Calculated properties

Crystal	Space group	Case	Theory	Remark	Result
LaTlNa<sub>2</sub>F<sub>8</sub>	Pmmm, #47	-	DFT (r2SCAN)	-	calculated band gap 3.67 eV
VPt2Ag	P4/mmm	-	r²SCAN + SOC	-	orbital moments (spins along a, V) 0.044 μB
Sr2AgZn7	P-4m2	-	DFT (r2SCAN)	-	shear modulus 16.0 GPa; Young's modulus 43.7 GPa; Poisson ratio 0.37; density 6.02 g/cm³; hydrostatic bulk modulus 55.5 GPa; universal anisotropy index 3.2
CrF<sub>4</sub>	P2<sub>1</sub>/c, #14	-	r²SCAN+U+rVV10	-	elastic constant (C11) 45.8 GPa; elastic constant (C12) 14.7 GPa; elastic constant (C13) 23.8 GPa; elastic constant (C22) 77.4 GPa; elastic constant (C23) 41.9 GPa; elastic constant (C33) 84.4 GPa
GeSb<sub>2</sub>Se<sub>4</sub>	R-3m, #166	-	r²SCAN+rVV10	-	electron density of states mass 0.19 m_e; effective density of conduction states at 300 K 2e+18 per cm³; distance to the next conduction band 0.54 eV; hole mass 0.22 m_e; hole density of states mass 0.20 m_e; effective density of valence states at 300 K 2.3e+18 per cm³
LiCs<sub>2</sub>HSe	Amm2, #38	-	r²SCAN+rVV10	-	hole mass (along c) 2.4 m_e; hole mass (along a) 3.7 m_e; hole mass (along b) 4.6 m_e
Gd2Si2O7	Pnma	O 1s core level	hybrid DFT (HSE06)	-	binding energy from the valence band top 527.07 eV
α-cristobalite GeO<sub>2</sub>	-	for T = 600 K	DFT (r2SCAN)	-	lattice thermal conductivity 2.9 W/(m K); isotopically pure lattice thermal conductivity 2.9 W/(m K); lattice thermal conductivity in 100 nm grains 2.4 W/(m K); lattice thermal diffusivity 1.1 mm²/s; isochoric heat capacity 2.51 MJ/(m³ K); heat capacity weighted anharmonic linewidth percent of frequency 4.9
CsLiFe2Cl8	C2/m	-	r²SCAN+U+rVV10	-	net magnetic moment 0.00 μB/atom
I4/m Ti5Se4(100) on I4/mmm Bi2O2Te(103)	-	-	r²SCAN+rVV10	this method failed a lab check: work of separation	work of separation 0.73 J/m²
Ni<sub>2</sub>RuMo	I-4m2, #119	-	DFT (PBEsol)	-	lowest optical phonon at the zone centre (negative if imaginary) 159.2 cm⁻¹; resistivity from phonons at 300 K (in the basal plane) 24.84 μΩ cm; resistivity from phonons at 300 K (along c) 21.80 μΩ cm; electron-phonon coupling constant λ 0.402; electrons' mean free path at 300 K 4.776 nm
PbZnAu<sub>2</sub>La	P4/nmm, #129	-	DFT (PBEsol)	-	density of states within about 0.2 eV of the Fermi level 0.304 states/eV per atom
Sn<sub>4</sub>Au<sub>2</sub>Co	C2/m, #12	-	MACE-MPA-0 (machine-learned potential)	-	bulk modulus 74 GPa
AgTlTeCl<sub>6</sub>	P312, #149	-	r²SCAN+rVV10	-	nearest neighbours (Te–Cl) 2.56 Å; nearest neighbours (Ag–Cl) 2.73 Å; nearest neighbours (Tl–Cl) 3.13 Å
Ga<sub>4</sub>Rh<sub>4</sub>Sr<sub>3</sub>	I-43m, #217	-	DFT (r2SCAN)	-	field gradient Vzz (Sr) -11.7 ×10²¹ V/m²; field gradient's asymmetry (Sr) 0.00; quadrupole coupling size (Sr) 86.4 MHz; highest NQR line (Sr) 14.4 MHz; field gradient Vzz (Rh) -5.02 ×10²¹ V/m²; field gradient's asymmetry (Rh) 0.00
HfPbS<sub>3</sub>	Pnma, #62	for T = 600 K	r²SCAN+rVV10	-	cubic forces at classical thermal displacements percent of harmonic 25; four phonon percent of heat carrying phonons scattering 19; tunnelling percent of conductivity 24
Eu2H2BrCl	P4mm	-	DFT (r2SCAN)	-	electron mass (in the ab plane) 0.49 m_e; electron mass (along c) 1.4 m_e
Ce2Ni7-type Ni<sub>7</sub>La<sub>2</sub>	-	-	DFT (r2SCAN)	-	unscreened plasma energy of free electrons 2.27 eV; least unscreened plasma energy over polarisations 1.67 eV; lowest plasmon 11.13 eV; plasmonic quality −ε1/ε2 at 633 nm 0.10; sunlight absorbed by an opaque piece 39 %; daylight through a 10 nm film 20 %
GaSc<sub>3</sub>O<sub>6</sub>	P-3m1, #164	-	G0W0+BSE	-	refractive index at 589 nm with excitons 2.062
CdHgSi2P4	I-4	-	DFT (PBEsol)	-	density 4.903 g/cm³; mean distance to the nearest neighbour 2.325 Å; lattice constant a 5.626 Å; lattice constant c 10.55 Å; mean distance from the Cd site to its 4 nearest neighbours 2.531 Å
RuNi<sub>2</sub>MgC	P4/mmm, #123	-	DFT (r2SCAN)	-	states at the Fermi level 0.12 per eV per atom
PtSn<sub>2</sub>S<sub>3</sub>Se<sub>3</sub>	P3m1, #156	-1.2% [0001] uniaxial strain	r²SCAN+D3(BJ)	-	lowest optical phonon at the zone centre (negative if imaginary) 22.06 cm⁻¹
SmRh₃C	Pm-3m	CB electrons	hybrid DFT (HSE06)	-	Seebeck coefficient at 900 K (doping 1e+18 per cm³) -9 μV/K; Seebeck coefficient at 900 K (doping 1e+19 per cm³) -9 μV/K; Seebeck coefficient at 900 K (doping 1e+20 per cm³) -11 μV/K; Seebeck coefficient at 900 K (doping 1e+21 per cm³) -18 μV/K
Sn<sub>2</sub>Sc<sub>6</sub>Ge	P-62m, #189	-	DFT (r2SCAN)	-	interband ε2 (3 eV) 11; interband ε2 (5 eV) 9.1